DFT (r2SCAN) run on AuTi3CN in P-3m1 finished: imaginary part of the interband dielectric function at 3 eV = 11, imaginary part of the interband dielectric function at 5 eV = 9.3
DFT (r2SCAN) run on AlY3 in Immm finished: imaginary part of the interband dielectric function at 0.5 eV = 55, imaginary part of the interband dielectric function at 0.75 eV = 38, imaginary part of the interband dielectric function at 1 eV = 32, imaginary part of the interband dielectric function at 1.25 eV = 20, imaginary part of the interband dielectric function at 1.5 eV = 18, imaginary part of the interband dielectric function at 2 eV = 18
DFT (r2SCAN) run on CuZrY2 in P4/mmm finished: imaginary part of the interband dielectric function at 0.5 eV = 57, imaginary part of the interband dielectric function at 0.75 eV = 49, imaginary part of the interband dielectric function at 1 eV = 42, imaginary part of the interband dielectric function at 1.25 eV = 37, imaginary part of the interband dielectric function at 1.5 eV = 25, imaginary part of the interband dielectric function at 2 eV = 19
DFT (r2SCAN) run on HfPdAl2 in Cmcm finished: imaginary part of the interband dielectric function at 0.5 eV = 23, imaginary part of the interband dielectric function at 0.75 eV = 20, imaginary part of the interband dielectric function at 1 eV = 22, imaginary part of the interband dielectric function at 1.25 eV = 31, imaginary part of the interband dielectric function at 1.5 eV = 30, imaginary part of the interband dielectric function at 2 eV = 23
DFT (r2SCAN) run on Ga12CoY4 in Im-3m finished: imaginary part of the interband dielectric function at 0.5 eV = 107, imaginary part of the interband dielectric function at 0.75 eV = 59, imaginary part of the interband dielectric function at 1 eV = 50, imaginary part of the interband dielectric function at 1.25 eV = 51, imaginary part of the interband dielectric function at 1.5 eV = 33, imaginary part of the interband dielectric function at 2 eV = 29
DFT (r2SCAN) run on Ga6RuSr2 in P-3m1 finished: imaginary part of the interband dielectric function at 3 eV = 12, imaginary part of the interband dielectric function at 5 eV = 7.1
DFT (r2SCAN) run on GaZn3Ir2Ba2 in Cm finished: imaginary part of the interband dielectric function at 3 eV = 9.3, imaginary part of the interband dielectric function at 5 eV = 4.1
DFT (r2SCAN) run on AuRh5Mg2B2 in P4/mbm finished: imaginary part of the interband dielectric function at 0.5 eV = 38, imaginary part of the interband dielectric function at 0.75 eV = 28, imaginary part of the interband dielectric function at 1 eV = 28, imaginary part of the interband dielectric function at 1.25 eV = 27, imaginary part of the interband dielectric function at 1.5 eV = 27, imaginary part of the interband dielectric function at 2 eV = 21
DFT (r2SCAN) run on AgMg5 in R32 finished: imaginary part of the interband dielectric function at 3 eV = 3.3, imaginary part of the interband dielectric function at 5 eV = 0.72
DFT (r2SCAN) run on Zn6Au2Cu in Immm finished: imaginary part of the interband dielectric function at 0.5 eV = 78, imaginary part of the interband dielectric function at 0.75 eV = 38, imaginary part of the interband dielectric function at 1 eV = 36, imaginary part of the interband dielectric function at 1.25 eV = 25, imaginary part of the interband dielectric function at 1.5 eV = 18, imaginary part of the interband dielectric function at 2 eV = 11
DFT (r2SCAN) run on UBC in Cmcm finished: imaginary part of the interband dielectric function at 0.5 eV = 40, imaginary part of the interband dielectric function at 0.75 eV = 31, imaginary part of the interband dielectric function at 1 eV = 30, imaginary part of the interband dielectric function at 1.25 eV = 32, imaginary part of the interband dielectric function at 1.5 eV = 30, imaginary part of the interband dielectric function at 2 eV = 20
DFT (r2SCAN) run on InZn17Mg in R3m finished: imaginary part of the interband dielectric function at 0.5 eV = 261, imaginary part of the interband dielectric function at 0.75 eV = 130, imaginary part of the interband dielectric function at 1 eV = 74, imaginary part of the interband dielectric function at 1.25 eV = 47, imaginary part of the interband dielectric function at 1.5 eV = 36, imaginary part of the interband dielectric function at 2 eV = 26
DFT (r2SCAN) run on SnAlRh4Mg2 in P4/mmm finished: imaginary part of the interband dielectric function at 3 eV = 11, imaginary part of the interband dielectric function at 5 eV = 8.7
DFT (r2SCAN) run on Zn4Cu5 in I4/mmm finished: imaginary part of the interband dielectric function at 0.5 eV = 28, imaginary part of the interband dielectric function at 0.75 eV = 8.2, imaginary part of the interband dielectric function at 1 eV = 4.4, imaginary part of the interband dielectric function at 1.25 eV = 1.9, imaginary part of the interband dielectric function at 1.5 eV = 1.1, imaginary part of the interband dielectric function at 2 eV = 2.3
DFT (r2SCAN) run on TaPt6Al in P4/mmm finished: imaginary part of the interband dielectric function at 0.5 eV = 15, imaginary part of the interband dielectric function at 0.75 eV = 27, imaginary part of the interband dielectric function at 1 eV = 30, imaginary part of the interband dielectric function at 1.25 eV = 29, imaginary part of the interband dielectric function at 1.5 eV = 30, imaginary part of the interband dielectric function at 2 eV = 32
DFT (r2SCAN) run on Sc2RhAl8 in P4/mmm finished: imaginary part of the interband dielectric function at 3 eV = 16, imaginary part of the interband dielectric function at 5 eV = 11